Simulation summary

monoclinic OsRuTe4 (No. 10) by r2SCAN+rVV10 => unit cell volume (Z = 1) 137.6 Å³
HT-CoLiO2 by DFT-PBE => unit cell volume (hexagonal axes, Z = 3) 98.52 Å³, volume per atom 8.210 Å³
orthorhombic Ge3Si5 (No. 25) by Tersoff (force field) => unit cell volume (8 atoms) 167.6 Å³, volume per atom 20.95 Å³
orthorhombic MoHCl2 (No. 63) by r2SCAN+U+rVV10 => unit cell volume (Z = 4) 335.0 Å³